Compound  Space group  Method  Remark  Result
Ru2CoPt4Al  P4/mmm, No. 123  DFT-PBEsol  not the ground state  volume of the unit cell 111.2 Å³; number of atoms in the cell 8; volume per atom 13.89 Å³
WMo3Se8  P-6m2  rev-vdW-DF2  -  volume of the unit cell (12 atoms) 246.3 Å³; volume per atom 20.53 Å³
C10H22N4S2  P21/c  r²SCAN+rVV10  -  volume of the unit cell (Z = 2) 706.0 Å³; volume per atom 9.290 Å³
manganese phosphide  P63/mmc, No. 194  DFT-r2SCAN  -  volume of the unit cell (4 atoms) 56.36 Å³
Fr3HCl2  P-3m1, No. 164  DFT-PBEsol  -  volume of the unit cell (6 atoms) 240.5 Å³
T2-MgAl2C2  P-3m1, No. 164  DFT-r2SCAN  -  volume of the unit cell (Z = 1) 57.00 Å³
BiCu7O12  Im-3, No. 204  r²SCAN+U  -  volume of the unit cell 386.4 Å³; number of formula units Z 2
TlNbTeO6  Ima2, No. 46  DFT-HSE06  -  volume of the unit cell 545.8 Å³; number of formula units Z 4